| crystal | symmetry | method | remark | result |
|---|---|---|---|---|
| MnS2 | P-3m1 | BEEF-vdW | - | unit cell volume 60.08 Å³; number of atoms in the cell 3; volume per atom 20.03 Å³ |
| Cu5C2S | P1 | DFT (r2SCAN) | - | cell volume 910.1 Å³; number of formula units Z 9; volume per atom 12.64 Å³ |
| SI2O6 | C2/c | r²SCAN+rVV10 | - | volume of the unit cell (Z = 4) 571.7 Å³ |
| Al3PN2 | P3m1 | DFT (r2SCAN) | - | cell volume 79.67 Å³; number of atoms in the cell 6 |
| Sn2PbSiO8 | Cmm2 | DFT (r2SCAN) | - | unit cell volume 272.3 Å³; number of formula units Z 2 |
| MgHgO2 | R-3m | DFT (PBEsol) | - | volume of the conventional unit cell (hexagonal axes) 160.0 Å³; number of formula units Z 3 |
| Mo8Cr | I4/mmm | hybrid DFT (HSE06) | - | unit cell volume (Z = 2) 269.7 Å³ |
| HfTiO4 | P212121 | hybrid DFT (HSE06) | - | cell volume 283.7 Å³; number of atoms in the cell 24 |
| VCu2 | P4/nmm | DFT (r2SCAN) | - | cell volume V 72.30 Å³; number of atoms in the cell 6; volume per atom 12.05 Å³ |
| Sc3CS2 | C2/m | DFT (r2SCAN) | - | unit cell volume (24 atoms) 385.4 Å³ |
| MnWSb2 | P-3m1 | DFT (PBE) | - | conventional cell volume (Z = 1) 83.80 Å³ |
| Mg3ZnO4 | P4/nmm | DFT (PBEsol) | - | unit cell volume (16 atoms) 151.2 Å³ |
| Mn5As | Cmmm | DFT (PBEsol) | doubtful | unit cell volume 134.0 Å³; number of atoms in the cell 12 |
| CaNiF6 | P-31c | DFT (r2SCAN) | - | conventional cell volume 209.8 Å³; number of atoms in the cell 16 |
| cubic perovskite CsCaBr3 | Pm-3m | r²SCAN+rVV10 | - | unit cell volume 181.0 Å³; number of atoms in the cell 5 |
| Ta2NbGe3C6 | P3m1 | DFT (PBEsol) | - | cell volume V (Z = 1) 156.1 Å³ |
| CoPtGeAs | P3m1 | DFT (r2SCAN) | - | cell volume V 60.92 Å³; number of atoms in the cell 4; volume per atom 15.23 Å³ |
| SrNi2P4 | Fddd | DFT (r2SCAN) | - | unit-cell volume (56 atoms) 934.1 Å³; volume per atom 16.68 Å³ |
| zinc-blende AlAs | - | PBE+D3(BJ) | - | cell volume 182.6 Å³; number of formula units Z 4; volume per atom 22.82 Å³ |
| Li2ClF | R-3m | DFT (r2SCAN) | - | cell volume (hexagonal axes) 147.8 Å³; number of atoms in the cell 12 |
| La2S2HF | Pmma | hybrid DFT (HSE06) | - | unit cell volume 225.5 Å³; number of atoms in the cell 12 |
| YCr2Fe10 | Immm | DFT (r2SCAN) | - | unit cell volume 346.1 Å³; number of atoms in the cell 26 |
| MnTe | P63/mmc | PET-OMat-S (machine-learned potential) | doubtful: it relaxed to a cell whose proportions differ from the given one's by over 8% | cell volume V (Z = 2) 93.02 Å³; volume per atom 23.25 Å³ |
| TaMoN2 | P-3m1 | DFT (PBE) | - | unit cell volume (4 atoms) 41.96 Å³; volume per atom 10.49 Å³ |
| Rb6AuI3Cl2 | C2/m | r²SCAN+rVV10 | - | unit-cell volume (24 atoms) 1016 Å³ |
| ScIn3S6 | C2/m | r²SCAN+rVV10 | - | unit cell volume (20 atoms) 442.2 Å³ |
| gittinsite (CaZrSi2O7) | - | MACE-MPA-0 (machine-learned potential) | - | cell volume V 283.5 Å³; number of formula units Z 2 |
| Mg2VN3 | Cc | DFT (r2SCAN) | - | conventional cell volume (24 atoms) 290.4 Å³ |
| Mn2VO5 | P-1 | r²SCAN+U | - | unit-cell volume 170.4 Å³; number of formula units Z 2; volume per atom 10.65 Å³ |
| Sr2GaTaO6 | I4/m | DFT-LDA | - | unit-cell volume 238.6 Å³; number of atoms in the cell 20 |
| Y2OsGa3 | P63/mmc | DFT (r2SCAN) | - | cell volume 222.1 Å³; number of formula units Z 2 |
| NbAl3B8 | P6/mmm | DFT (r2SCAN) | - | unit cell volume (Z = 1) 103.7 Å³ |